Computed values

## YSc₃S₄ (yttrium scandium sulfide) (Cmmm, #65)
HSE06 results
calculated E_gap: 0.0 eV

## intermetallic VMoRuPt (Pmmm, #47)
r2SCAN results
average Bader volume of V: 9.5 Å³
average Bader volume of Mo: 13.7 Å³
average Bader volume of Ru: 15.6 Å³
average Bader volume of Pt: 18.4 Å³

## CuMgScS₃ (copper magnesium scandium sulfide) (P2₁/m, #11)
r2SCAN results
energy above the convex hull: 109 meV atom⁻¹
cohesive energy: 4.53 eV atom⁻¹
mass density: 3.54 g/cm3

## OF₂ (Aea2, #41)
r2SCANh results
net spin moment: 0.0 μ_B/atom

## CdP2 (I4122)
r2SCAN results
principal EFG component V_zz at the Cd site: 10.6 ×10²¹ V/m²
electric field gradient asymmetry η at the cadmium nucleus: 0.29
principal EFG component V_zz at the P site: 6.57 ×10²¹ V/m²
electric field gradient asymmetry η at the phosphorus nucleus: 0.69

## Ba2Gd2Si4O13 (C2/c), at 600 K
r2SCAN results
50% thermal conductivity accumulation frequency: 48 cm-1
90% thermal conductivity accumulation frequency: 326 cm-1

## Sr₃Co₂RhO₉ (strontium cobalt rhodium oxide) (C2, #5)
r2SCAN+U shifted to the HSE06 gap results
calculated onset–gap separation (E_onset − E_gap): 0.11 eV
photon energy at which the direct absorption coefficient reaches 10 μm⁻¹: 1.43 eV
589 nm absorption coefficient due to k-conserving transitions: 37 per μm
photovoltaic efficiency limit of a 0.5 μm film from direct optical transitions: 26.3 %

## CdI2-type SiS2 (P-3m1), +3% biaxial strain in the (0001) plane, other dimensions held
MACE-MPA-0+D3(BJ) (machine-learned potential) results
lowest zone-center optical phonon frequency (negative if imaginary): 216.4 cm-1

## Fe3Pd6Cu2 (C2/m)
r2SCAN results
unscreened plasma frequency: 4.76 eV
root-mean-square Fermi velocity: 4.80 ×10⁵ m/s
product of resistivity and mean free path: 14.5 ×10⁻¹⁶ Ω m²
ω_p,min: 4.24 eV
maximum plasma frequency: 5.09 eV
resistivity scaling figure of merit ρλ for the best axis: 12.8 ×10⁻¹⁶ Ω m²

## Ti₃Rh–a-ZrO₂ interface
r2SCAN with HSE06 band edges results
remark: a learned potential made the glass; doubtful
p-type Schottky barrier: 4.147 eV

## intermetallic Sr₂Ag₅Al₃ (Ibam, #72)
r2SCAN results
V/N: 22 Å^3/atom

## SnVF₄ (tin vanadium fluoride) (C2/c, #15)
r2SCAN+U results
maximum local spin magnetic moment μ_spin within a sphere: 2.25 μ_B